Calculated properties

With r2SCAN, we obtain for AsHfSbTi (P-6m2, no. 187) a DOS at the Fermi level of 0.34 per eV per atom.
With r²SCAN+SOC, we obtain for SSe2Sn4Te (P2/m, no. 10) (remark: The undoped crystal's own electrons and holes change the coefficient by 10 μV/K or more up to 10¹⁹ per cm³ at 300 K, up to 10²⁰ at 600 K and up to 10²⁰ at 900 K, and the second set's often at heavier doping and lower temperature too. Those values, of which some even have their sign reversed, hang on the overlap, and on giving electrons and holes the same relaxation time. r2SCAN can close a real gap. HSE06 gives these bands no gap) a Seebeck coefficient S of the undoped material in its most conductive direction at room temperature of -49 μV/K, a Seebeck coefficient S of the undoped material in its most conductive direction at 600 K of -24 μV/K, a Seebeck coefficient S of the undoped material in its most conductive direction at 900 K of 17 μV/K, a S (undoped, second-best conducting axis, 300 K) of -51 μV/K, a S (undoped, second-best conducting axis, 600 K) of -25 μV/K and a S (undoped, second-best conducting axis, 900 K) of 18 μV/K.
With WC, we obtain for a neutral Pt antisite on the Si site in CaGePt2Si (P4/nmm, no. 129) (30-atom simulation cell) a density of states N(E) averaged over approximately EF ± 0.4 eV of 0.475 states/eV per atom.
With r²SCAN+rVV10 shifted to the HSE06 gap, we obtain for Cl8CsGa2In (P-3, no. 147) a n(0) of 1.75, an ion-clamped dielectric constant of 3.05, an index of refraction n for 589 nm light of 1.78, a Δn (long-wavelength limit) of 0.022, a birefringence at a wavelength of 589 nm of 0.025 and an Abbe number (νd) of 28.
With PBEsol, we obtain for InGa3Al2P6 (C222) a calculated band gap of 1.46 eV.
Calculations on Ba2CuAg (Amm2) with r2SCAN yield an optical dielectric constant (real part, 633 nm) of -6.1 and an imaginary part of the relative permittivity at 633 nm of 8.5.
Calculations on MnO6TaZn2 (P1, no. 1) with HSE06 yield a largest sphere-integrated Mn moment magnitude of 3.32 μB.
With r²SCAN+rVV10, we obtain for KMnS3Y (Cmcm, no. 63) an occupied S 3p band center relative to the valence band maximum of -2.35 eV.
With r²SCAN+SOC, we obtain for La3MnNi8 (R3m, no. 160) a spin magnetisation of 0.33 T.
Calculations on Cr2TiO8 (P213) with HSE06 yield a calculated band gap of 3.20 eV.
With r²SCAN+rVV10 shifted to the HSE06 gap, we obtain for C20H26FNO2 (P1) a n(0) of 1.65, an ion-clamped dielectric constant of 2.71, an index of refraction n for 589 nm light of 1.67, a Δn (long-wavelength limit) of 0.133, a birefringence at a wavelength of 589 nm of 0.147 and an Abbe number (νd) of 38.
Calculations on PdPtSc (P6_3/mmc, no. 194) with r2SCAN yield an unscreened Drude plasma frequency ħω_p of 4.77 eV, a first (lowest) plasmon energy of 11.37 eV, a solar absorptivity of the opaque material of 45 %, a visible light transmittance of a 10 nm film of 29 %, a bandwidth of hyperbolic dispersion of 0.00 eV and an average interband contribution to Im(ε) in the 800–2500 nm range of 27.